First-principles data

Calculations on CaF3Li in Pm-3m with PBEsol yield a conventional cell volume (Z = 1) of 50.41 Å³.
With r2SCAN+rVV10, we obtain for As3Ge in R-3m a conventional cell volume (hexagonal axes, 24 atoms) of 512.6 Å³.
Calculations on Bi3Mn4NO15 in P312 with r2SCAN+U+rVV10 yield a conventional cell volume (23 atoms) of 277.8 Å³.
With PBE, we obtain for KNbO3 in Amm2 a conventional cell volume of 134.1 Å³ and a number of atoms in the cell of 10.
With PET-MAD-S 1.6 (machine-learned potential), we obtain for CNTaTi in R3m a conventional cell volume (hexagonal axes, 12 atoms) of 125.5 Å³.
With r2SCAN, we obtain for CdNiPbRh in F-43m a conventional cell volume (16 atoms) of 266.0 Å³ and a volume per atom of 16.63 Å³.
With PBEsol, we obtain for NbTa3W4 in Cmmm a conventional cell volume of 263.7 Å³, a number of formula units Z of 2 and a volume per atom of 16.48 Å³.
Calculations on Sr2ZnSn2OS6 in P-421m with rVV10 yield a conventional cell volume (24 atoms) of 607.4 Å³.